Computed values

## PdAuAl4 (space group P4/mmm)
r2SCAN results
average QTAIM charge of Pd: -3.55 e
average QTAIM charge of Au: -3.48 e
average QTAIM charge of Al: 1.76 e

## ordered Mg0.5Zn0.5Al2 (space group #47)
r2SCAN results
average QTAIM charge of Mg: 1.50 e
average QTAIM charge of Zn: -0.56 e
average QTAIM charge of Al: -0.24 e

## LaScMg2 (space group #123)
r2SCAN results
average QTAIM charge of La: 0.58 e
average QTAIM charge of Sc: 0.80 e
average QTAIM charge of Mg: -0.69 e

## CoTiTe2 (space group #64)
r2SCAN+rVV10 results
average QTAIM charge of Co: -0.25 e
average QTAIM charge of Ti: 1.38 e
average QTAIM charge of Te: -0.57 e

## Ag2HgGeTe2Se2 (space group #5)
r2SCAN+rVV10 results
average QTAIM charge of Ag: 0.23 e
average QTAIM charge of Hg: 0.29 e
average QTAIM charge of Ge: 0.74 e
average QTAIM charge of Te: -0.19 e
average QTAIM charge of Se: -0.56 e

## K2Pb(BO3)2 (space group #166)
r2SCAN results
average QTAIM charge of K: 0.86 e
average QTAIM charge of Pb: 2.32 e
average QTAIM charge of B: 2.41 e
average QTAIM charge of O: -1.48 e

## CrRh3Ga2 (space group #65)
r2SCAN results
average QTAIM charge of Cr: 0.93 e
average QTAIM charge of Rh: -0.72 e
average QTAIM charge of Ga: 0.62 e

## smithite AgAsS2
r2SCAN results
average QTAIM charge of Ag: 0.47 e
average QTAIM charge of As: 0.88 e
average QTAIM charge of S: -0.67 e

## TiCr3Ni12 (space group #123)
r2SCAN results
average QTAIM charge of Ti: 1.45 e
average QTAIM charge of Cr: 0.84 e
average QTAIM charge of Ni: -0.33 e

## Ca4Cu5O10 (space group #67)
r2SCAN results
average QTAIM charge of Ca: 1.59 e
average QTAIM charge of Cu: 1.14 e
average QTAIM charge of O: -1.20 e

## K2Sc2NpSe6 (space group #12)
r2SCAN+rVV10 results
average QTAIM charge of K: 0.81 e
average QTAIM charge of Sc: 1.82 e
average QTAIM charge of Np: 1.90 e
average QTAIM charge of Se: -1.19 e

## Ba2V2Te2O11 (space group #11)
r2SCAN results
average QTAIM charge of Ba: 1.70 e
average QTAIM charge of V: 2.22 e
average QTAIM charge of Te: 2.40 e
average QTAIM charge of O: -1.15 e

## Li3V2F8 (space group #14)
r2SCAN+U results
average QTAIM charge of Li: 0.92 e
average QTAIM charge of V: 1.89 e
average QTAIM charge of F: -0.82 e

## Mo3N2 (space group #166)
r2SCAN results
average QTAIM charge of Mo: 0.95 e
average QTAIM charge of N: -1.43 e

## KOsTeO6 (space group #149)
r2SCAN results
average QTAIM charge of K: 0.90 e
average QTAIM charge of Os: 2.36 e
average QTAIM charge of Te: 3.30 e
average QTAIM charge of O: -1.09 e

## Sc6CSe5 (space group #12)
r2SCAN results
average QTAIM charge of Sc: 1.62 e
average QTAIM charge of C: -2.45 e
average QTAIM charge of Se: -1.45 e

## ZrRuC (space group #189)
r2SCAN results
average QTAIM charge of Zr: 1.78 e
average QTAIM charge of Ru: -0.34 e
average QTAIM charge of C: -1.44 e

## KTeI3 (space group #1)
r2SCAN+rVV10 results
average QTAIM charge of K: 0.85 e
average QTAIM charge of Te: 0.42 e
average QTAIM charge of I: -0.42 e

## PdGa5 (space group #11)
r2SCAN results
average QTAIM charge of Pd: -0.88 e
average QTAIM charge of Ga: 0.18 e

## Sr2SnAs2 (space group #127)
r2SCAN+rVV10 results
average QTAIM charge of Sr: 1.38 e
average QTAIM charge of Sn: -0.41 e
average QTAIM charge of As: -1.17 e

## TlHF3 (space group C2/c)
r2SCAN results
average QTAIM charge of Tl: 1.43 e
average QTAIM charge of H: 0.75 e
average QTAIM charge of F: -0.73 e

## Li2TaSbO6 (space group #146)
r2SCAN results
average QTAIM charge of Li: 0.90 e
average QTAIM charge of Ta: 3.07 e
average QTAIM charge of Sb: 3.14 e
average QTAIM charge of O: -1.34 e

## MnFe2Co3Sn6 (space group #10)
r2SCAN results
average QTAIM charge of Mn: 0.33 e
average QTAIM charge of Fe: 0.07 e
average QTAIM charge of Co: -0.26 e
average QTAIM charge of Sn: 0.05 e

## 1T-vanadium diselenide
r2SCAN+rVV10 results
average QTAIM charge of V: 1.40 e
average QTAIM charge of Se: -0.70 e

## Ca2Co2CP2 (space group C2/m)
r2SCAN results
average QTAIM charge of Ca: 1.41 e
average QTAIM charge of Co: 0.18 e
average QTAIM charge of C: -1.12 e
average QTAIM charge of P: -1.03 e

## Zr2PtGa2 (space group P4/mbm)
r2SCAN results
average QTAIM charge of Zr: 1.47 e
average QTAIM charge of Pt: -1.71 e
average QTAIM charge of Ga: -0.62 e

## ordered Zr0.25Ti0.75Au (space group #99)
r2SCAN results
average QTAIM charge of Zr: 1.06 e
average QTAIM charge of Ti: 1.02 e
average QTAIM charge of Au: -1.03 e

## Cu2ScTe3 (space group C2/m)
r2SCAN+rVV10 results
average QTAIM charge of Cu: 0.14 e
average QTAIM charge of Sc: 1.63 e
average QTAIM charge of Te: -0.63 e

## PbTcO4Br (space group #12)
r2SCAN+rVV10 results
average QTAIM charge of Pb: 1.45 e
average QTAIM charge of Tc: 2.61 e
average QTAIM charge of O: -0.87 e
average QTAIM charge of Br: -0.57 e

## Sc2Pd3Zn4 (space group C2/m)
r2SCAN results
average QTAIM charge of Sc: 1.57 e
average QTAIM charge of Pd: -0.92 e
average QTAIM charge of Zn: -0.10 e

## NdNi5Sn (space group #194)
r2SCAN results
average QTAIM charge of Nd: 1.48 e
average QTAIM charge of Ni: -0.32 e
average QTAIM charge of Sn: 0.14 e

## Ca2PdIn8 (space group #123)
r2SCAN results
average QTAIM charge of Ca: 1.29 e
average QTAIM charge of Pd: -0.90 e
average QTAIM charge of In: -0.21 e